monoclinic HfO2, F_{i}–Ca_{Hf} pair by HSE06 hybrid DFT (remark: Ca_Hf–F_i(-1) can rearrange into a lower defect; the host may rearrange around Ca_Hf–F_i(-1); Ca_Hf–F_i can rearrange into a lower defect) → metastable (2-/-) charge transition level above the VBM 2.33 eV, metastable (2-/-) charge transition level below the CBM 3.36 eV
alpha-quartz SiO2, Ga_{Si}–As_{Si} pair by HSE06 hybrid DFT → metastable (-/0) charge transition level above the VBM 5.61 eV, metastable (-/0) charge transition level below the CBM 2.18 eV, metastable (2-/-) charge transition level above the VBM 5.39 eV, metastable (2-/-) charge transition level below the CBM 2.39 eV
anatase TiO2 in I4_1/amd, v_{Ti}–Nb_{Ti} pair by r2SCAN meta-GGA → metastable (2-/-) charge transition level above the VBM 1.24 eV, metastable (3-/2-) charge transition level above the VBM 0.37 eV
4H-SiC, H_{i}–As_{Si} pair by HSE06 hybrid DFT → metastable (+/2+) charge transition level above the VBM 1.94 eV, metastable (+/2+) charge transition level below the CBM 1.20 eV, metastable (0/+) charge transition level above the VBM 0.81 eV, metastable (0/+) charge transition level below the CBM 2.33 eV
2H-AlN, N_{i}–Ge_{Al} pair by r2SCAN meta-GGA (remark: the host may rearrange around Ge_Al–N_i(-4); Ge_Al–N_i(-4) may not be converged) → metastable (4-/3-) charge transition level above the VBM 4.42 eV
monoclinic ZrO2 in P21/c, Sc on Zr's site next to interstitial F by r2SCAN meta-GGA (remark: Sc_Zr–F_i(0) can rearrange into a lower defect; the host may rearrange around Sc_Zr–F_i(0); Sc_Zr–F_i can rearrange into a lower defect) → metastable (-/0) charge transition level above the VBM 0.35 eV
cubic Y2O3 in Ia-3, v_{Y}–Zr_{Y} pair by r2SCAN meta-GGA (remark: the host may rearrange around Zr_Y–v_Y(+1)) → metastable (0/+) charge transition level above the VBM 1.03 eV
zincblende InP in F-43m, H_{i}–Si_{In} pair by HSE06 hybrid DFT → metastable (+/2+) charge transition level above the VBM 1.15 eV, metastable (+/2+) charge transition level below the CBM 0.20 eV, metastable (0/+) charge transition level above the VBM 0.39 eV, metastable (0/+) charge transition level below the CBM 0.97 eV
alpha-quartz GeO2 in P3_121, v_{Ge}–P_{Ge} pair by r2SCAN meta-GGA (remark: P_Ge–v_Ge(-3) may not be converged; P_Ge–v_Ge can rearrange into a lower defect) → metastable (3-/2-) charge transition level above the VBM 2.92 eV
h-BN, Al_{B} by PBE0 (remark: some electrons of Al_B(-2) may be the host's own) → metastable (2-/-) charge transition level above the VBM 5.53 eV
theta-Al2O3 in C2/m, H_{i}–Ga_{Al} pair by HSE06 hybrid DFT → metastable (0/+) charge transition level above the VBM 5.45 eV, metastable (0/+) charge transition level below the CBM 1.12 eV, metastable (-/0) charge transition level above the VBM 3.21 eV, metastable (-/0) charge transition level below the CBM 3.36 eV
zincblende CdTe, Na_{Cd}–Na_{Cd} pair by r2SCAN meta-GGA → metastable (2-/-) charge transition level above the VBM 0.30 eV